Simulation summary

| Compound | Symmetry | Theory | Result |
|---|---|---|---|
| TaN | P63/mmc | rSCAN | unit cell volume 85.79 Å³; number of formula units Z 4 |
| CdZn<sub>2</sub>S<sub>2</sub>Se | R3m, #160 | PET-MAD-S 1.6 (machine-learned potential) | unit cell volume (hexagonal axes) 403.3 Å³; number of formula units Z 3; volume per atom 22.41 Å³ |
| ScHfFeCoSi<sub>2</sub> | Pmn2<sub>1</sub>, #31 | r²SCAN | unit cell volume (Z = 2) 174.5 Å³ |
| zinc orthostannate (Zn<sub>2</sub>SnO<sub>4</sub>) | I-42m, #121 | MACE-MPA-0 (machine-learned potential) | unit cell volume 208.7 Å³; number of formula units Z 2 |
| γ-triphosphorus pentanitride | - | LDA | unit cell volume 145.5 Å³; number of atoms in the cell 16; volume per atom 9.093 Å³ |
| In<sub>7</sub>P<sub>2</sub>As<sub>4</sub>Sb | R3m, #160 | HSE | unit cell volume (hexagonal axes) 1199 Å³; number of formula units Z 3 |
| Sr2OF2 | Cmmm | SevenNet-l3i5 (machine-learned potential) | unit cell volume (Z = 2) 176.7 Å³; volume per atom 17.67 Å³ |
| ordered ZnSn<sub>0.5</sub>Si<sub>0.5</sub>As<sub>0.5</sub>P<sub>1.5</sub> | P1, #1 | r²SCAN | unit cell volume 170.5 Å³; number of atoms in the cell 8 |
| Li<sub>4</sub>SnSiS<sub>6</sub> | P1, #1 | GGA-PBEsol | unit cell volume 245.2 Å³; number of formula units Z 1 |
| AlScGaN<sub>3</sub> | P3m1, #156 | PET-OMat-S (machine-learned potential) | unit cell volume 59.48 Å³; number of atoms in the cell 6 |
| AgCdAlTe3 | C2221 | HSEsol | unit cell volume (Z = 4) 746.2 Å³ |
| TiZr<sub>2</sub>Zn<sub>3</sub> | P4/mmm, #123 | r²SCAN | unit cell volume (Z = 1) 103.7 Å³ |
| LiGaGeSiN<sub>4</sub> | Pc, #7 | r²SCAN | unit cell volume 167.5 Å³; number of formula units Z 2 |
| CdB4O7 | Pmn21 | r²SCAN | unit cell volume (Z = 2) 193.7 Å³; volume per atom 8.070 Å³ |
| ordered Zn<sub>0.8</sub>Hg<sub>0.2</sub>O | I4/m, #87 | HSE | unit cell volume (20 atoms) 214.9 Å³ |
| WC-type niobium nitride | - | GGA-PBEsol | unit cell volume 21.28 Å³; number of atoms in the cell 2; volume per atom 10.64 Å³ |
| Cu<sub>2</sub>SiO<sub>4</sub> | I-42m, #121 | r2SCAN+U | unit cell volume 161.0 Å³; number of atoms in the cell 14 |
| Ca<sub>2</sub>CoZnO<sub>2</sub>S<sub>2</sub> | P3m1, #156 | WC | unit cell volume (Z = 1) 131.6 Å³ |
| CuMgV<sub>2</sub>O<sub>6</sub> | Pca2<sub>1</sub>, #29 | r2SCAN+U | unit cell volume 907.2 Å³; number of atoms in the cell 80; volume per atom 11.34 Å³ |
| silver molybdate (Ag<sub>2</sub>MoO<sub>4</sub>) | Cmcm, #63 | r2SCAN+rVV10 | unit cell volume 415.8 Å³; number of formula units Z 4 |
| Ta6MnCo9Si2 | P-3m1 | r²SCAN | unit cell volume (Z = 1) 226.4 Å³ |
| Zr<sub>4</sub>GaSiC<sub>2</sub> | P-6m2, #187 | GGA-PBEsol | unit cell volume (8 atoms) 129.7 Å³ |
| α-Sn | Fd-3m | r²SCAN | unit cell volume (8 atoms) 282.3 Å³ |
| strontium nitrate (Sr(NO<sub>3</sub>)<sub>2</sub>) | Pa-3, #205 | r2SCAN+D4 | unit cell volume (Z = 4) 462.2 Å³ |
| Si<sub>4</sub>Ge<sub>3</sub>C | P-43m, #215 | GGA-PBE | unit cell volume 147.5 Å³; number of formula units Z 1 |
| AgRh<sub>3</sub>Ni<sub>4</sub>Pt | Cm, #8 | GGA-PBEsol | unit cell volume (Z = 2) 230.5 Å³ |
| Nd<sub>3</sub>NiGaS<sub>7</sub> | P6<sub>3</sub>, #173 | r²SCAN | unit cell volume (Z = 2) 524.9 Å³ |
| SnC<sub>2</sub>N<sub>2</sub>Te<sub>2</sub> | P-1, #2 | rVV10 | unit cell volume (14 atoms) 344.4 Å³ |
| CaLaLuO<sub>2</sub>F<sub>4</sub> | P3m1, #156 | r²SCAN | unit cell volume (Z = 1) 124.6 Å³; volume per atom 13.85 Å³ |
| Th<sub>2</sub>OsS | Cmcm, #63 | r²SCAN | unit cell volume 379.0 Å³; number of atoms in the cell 16 |
| double perovskite La<sub>2</sub>NiPtO<sub>6</sub> | - | GGA-PBE | unit cell volume 254.8 Å³; number of atoms in the cell 20 |
| EuGaGe | P63/mmc | r²SCAN | unit cell volume 277.7 Å³; number of atoms in the cell 12; volume per atom 23.14 Å³ |